Simulation summary

Boltzmann equation in the hybrid HSE06 predicts that HfV3O9 (space group Cc) has a HSE06-BTE average phonon linewidth normalized by frequency at 300 K of 9.31 %.